Computed values

In the lab, AgAlS2 (I-42d) shows a refractive index of 2.3 (chalcopyrite). DFT-r2SCAN predicts that chalcopyrite AgAlS₂ has a frequency of the lowest Γ-point optical mode (negative values denote imaginary frequencies) of 37.20 cm⁻¹, an orientationally averaged electronic relative permittivity εr,∞ of 5.263, a n_avg (long-wavelength limit, mean over directions) of 2.294 and an optical birefringence (extraordinary minus ordinary) of -0.076.

r2SCAN+rVV10 predicts that Zn2SiTe4 in I-42m has an enthalpy of formation of -0.33 eV atom⁻¹.

r2SCAN with spin–orbit coupling predicts that AgHg₂AlS₄ in I-42m (remark: The undoped crystal's own electrons and holes change the coefficient by 10 μV/K or more up to 10¹⁹ per cm³ at 900 K, and the second set's often at heavier doping and lower temperature too. Those values, of which some even have their sign reversed, hang on the gap, and on giving electrons and holes the same relaxation time. r2SCAN usually makes a gap too narrow. HSE06 gives these bands a gap of 1.55 eV) has an intrinsic conductivity per unit relaxation time (σ/τ) at T = 600 K of 0.0031 ×10¹⁸ per Ω m s and an intrinsic conductivity per unit relaxation time (σ/τ) at T = 900 K of 0.080 ×10¹⁸ per Ω m s.

DFT-r2SCAN predicts that SrAlGe in P-6m2 has a bulk resistivity times mean free path along the axis where the product is largest of 26.7 ×10⁻¹⁶ Ω m².

r2SCAN+rVV10 predicts that BaB₂S₄ in R-3c has a specific isochoric heat capacity cv at T = 298 K of 0.468 J g⁻¹ K⁻¹.

DFT-r2SCAN gives Ni₉Pt₂Cu in P4/mmm a principal EFG component Vzz at the Cu site of 1.19 ×10²¹ V/m², an EFG asymmetry parameter η at the Cu site of 0.00, an abs(CQ) for Cu of 6.35 MHz and a frequency of the uppermost Cu NQR line of 3.18 MHz.

DFT-r2SCAN gives delafossite PdCoO₂ (+1.5% strain along [1-100], no Poisson relaxation) a frequency of the lowest Γ-point optical mode (negative values denote imaginary frequencies) of 161.2 cm⁻¹.

DFT-r2SCAN gives ZrTiZn6 in P-6m2 a principal EFG component Vzz at the Zr site of 5.38 ×10²¹ V/m², an EFG asymmetry parameter η at the Zr site of 0.00, an abs(CQ) for Zr of 22.9 MHz, a frequency of the uppermost Zr NQR line of 6.87 MHz, a principal EFG component Vzz at the Ti site of 1.44 ×10²¹ V/m² and an EFG asymmetry parameter η at the Ti site of 0.00.

PET-OMat-S (machine-learned potential) gives Cd₂Hg₂SeTe₃ in P3m1 a frequency of the lowest Γ-point optical mode (negative values denote imaginary frequencies) of 20.20 cm⁻¹.

r2SCAN with HSE06 band edges gives a S antisite on the Ga site in CaGa₂S₄ in Fddd (Wyckoff site 32h, x = 0.12, y = 0.26, z = 0.75, growth conditions giving the lowest defect formation energy) an E_form at the VBM (q = -3) of 9.15 eV.

DFT-r2SCAN gives YAgGe in F-43m a √⟨u²⟩ per Cartesian component for Y at 0 K of 0.042 Å, a √⟨u²⟩ per Cartesian component for Ag at 0 K of 0.042 Å and a √⟨u²⟩ per Cartesian component for Ge at 0 K of 0.042 Å.

DFT-PBEsol predicts that a neutral Cl-on-Cu antisite in H4CuBO4Cl in P4/n (44-atom cell) has a theoretical largest eigenvalue gap in the neighborhood of the Fermi level of 1.679 eV.

DFT-r2SCAN gives BaPd₂Bi in Pnma a volumetric mass density of 8.97 g/cm^3, a formation energy ΔEcp relative to the most competing phases of 6 meV per atom and a DOS(EF) of 0.36 per eV per atom.

DFT-r2SCAN gives Li₄Ge₃SiO₁₀ in P1 a 4s orbital population per Ge atom (occupied states) of 0.6, a Ge 4s-band center vs. VBM (occupied states) of -7.27 eV, a 4p orbital population per Ge atom (occupied states) of 1.0, a Ge 4p-band center vs. VBM (occupied states) of -3.88 eV, a 3p orbital population per Si atom (occupied states) of 0.9 and a Si 3p-band center vs. VBM (occupied states) of -3.87 eV.

r2SCAN+U+rVV10 predicts that Bi₃NiO₆ in P2₁/c has an enthalpy of formation of -1.21 eV atom⁻¹.

DFT-r2SCAN predicts that Ca₄IrGa₁₂ in Im-3m has a density of electronic states at εF of 0.50 per eV per atom.

DFT-r2SCAN predicts that NbRu₆In₅ in Cmmm has an imaginary part of the dielectric constant due to interband transitions at 0.5 eV of 46, an imaginary part of the dielectric constant due to interband transitions at 0.75 eV of 23, an imaginary part of the dielectric constant due to interband transitions at 1 eV of 16, an imaginary part of the dielectric constant due to interband transitions at 1.25 eV of 13, an imaginary part of the dielectric constant due to interband transitions at 1.5 eV of 13 and an imaginary part of the dielectric constant due to interband transitions at 2 eV of 20.

r2SCAN+rVV10 predicts that La₆AsP₅ in C2/m has a G-modulus of 47.8 GPa, an E of 119 GPa, a ν of 0.24, a volumetric mass density of 5.26 g/cm^3, a bulk modulus of 77.0 GPa and a universal anisotropic index of 0.65.

DFT-r2SCAN gives LaMg₄Ag₂ in P4₂/mnm a L* value of 87, a CIE a* of -1, a color parameter b* of 5 and a CIELAB chroma C* of 5.

r2SCAN+rVV10 gives Cs₃Sc₂Cl₉ in R-3c a theoretical energy gap of 4.31 eV.

DFT-r2SCAN gives RhPtIn in P6₃/mmc a 4d orbital population per Rh atom (occupied states) of 8.5, a Rh 4d-band center vs. EF (occupied states) of -2.14 eV, a 5d orbital population per Pt atom (occupied states) of 9.0, a Pt 5d-band center vs. EF (occupied states) of -2.97 eV, a 5s orbital population per In atom (occupied states) of 1.1 and an In 5s-band center vs. EF (occupied states) of -6.57 eV.

r2SCAN with HSE06 band edges predicts that a Ca vacancy in Ca₆SnO₈ in Fm-3m (remark: further charges may be stable) has a no-phonon line energy for electron trapping by the defect in charge state -1 of 3.12 eV, a reorganization energy for electron capture by the q = -1 defect of 0.84 eV, an average phonon energy for electron capture in charge state -1 of 53 meV, a lower-bound Huang-Rhys factor for capture of an electron by the defect with charge -1 of 15.9, a classical electron capture barrier ΔEb (initial charge -1) of 1.53 eV and an emission maximum assuming radiative electron capture by a center of charge -1 of 2.27 eV.

r2SCAN+rVV10 gives RbZnRuBr₆ in P312 an electron density-of-states effective mass of 2.7 m₀, an electron effective density of states (Nc) at 300 K of 1.1e+20 per cm³, a splitting between the lowest CB and the next like-spin CB of 1.33 eV, an exchange splitting between the conduction band minima of the two spin channels of 1.25 eV, an effective mass of holes of 6.3 m₀ and a DOS effective mass m*_DOS (holes) of 5.3 m₀.

r2SCAN+U predicts that Ba2FeV2O8(OH) in P21/m has a valence-band separation Ev1 − Ev2 within the VBM spin channel of 0.04 eV.

DFT-HSE06 gives Ni₅Ge in Cmmm (remark: doubtful: the result may have an error that comes from the set-up or the analysis) a frequency of the lowest Γ-point optical mode (negative values denote imaginary frequencies) of -159.9 cm⁻¹.

DFT-r2SCAN predicts that Mg₃WN₄ in Pmn2₁ has an average volume per atom of 12.8 Å^3/atom.

DFT-r2SCAN predicts that ZrTa₃V₈ in P3m1 has an average Bader volume of Zr of 14.7 Å^3, an average Bader volume of Ta of 18.8 Å^3 and an average Bader volume of V of 14.0 Å^3.

r2SCAN+U predicts that Cu2CdB2O6 in P21/c has a mean atoms-in-molecules (AIM) charge on Cu of 1.23 e, a mean atoms-in-molecules (AIM) charge on Cd of 1.38 e, a mean atoms-in-molecules (AIM) charge on B of 2.41 e and a mean atoms-in-molecules (AIM) charge on O of -1.44 e.

r2SCAN with spin–orbit coupling gives BaAsF in Cmcm (remark: The undoped crystal's own electrons and holes change the coefficient by 10 μV/K or more up to 10²⁰ per cm³ at 300 K, up to 10²¹ at 600 K and up to 10²¹ at 900 K, and the second set's often at heavier doping and lower temperature too. Those values, of which some even have their sign reversed, hang on the overlap, and on giving electrons and holes the same relaxation time. r2SCAN can close a real gap. HSE06 gives these bands no gap) an intrinsic thermopower at 300 K of -2 uV/K, an intrinsic thermopower at 600 K of 0 uV/K and an intrinsic thermopower at 900 K of 1 uV/K.

r2SCAN+rVV10 gives FrPaZrTe5 in Pmma a first-neighbor distance r(Zr–Te) of 2.90 Å, a first-neighbor distance r(Pa–Te) of 3.10 Å and a first-neighbor distance r(Fr–Te) of 3.93 Å.

DFT-r2SCAN predicts that NiAs-type AlP in P6₃/mmc (T/K = 600) (remark: metallic, and in good metals electrons carry most of the heat; by r2SCAN, their part is 21 W/(m K) at 300 K; the lattice part leaves out scattering by electrons, so may be too high) has a lattice component of thermal conductivity (κl) of 3.9 W m-1 K-1, a κ_lat without phonon-isotope scattering of 3.9 W m-1 K-1, a lattice contribution to the thermal conductivity with 100 nm grains of 3.5 W m-1 K-1, a thermal diffusivity of the lattice of 1.6 mm²/s, a CV of 2.50 MJ/(m³ K) and a Cv-weighted anharmonic phonon linewidth as % of frequency of 7.2.

r2SCAN with HSE06 band edges predicts that a K-for-Ba substitution in BaAlNbO₅ in C2/c (at the defect's most favorable μ limit) (remark: further charges may be stable) has an E_form at the VBM (q = +1) of 1.50 eV, an E_form at the VBM (q = 0) of 1.41 eV and an E_form at the VBM (q = -1) of 2.59 eV.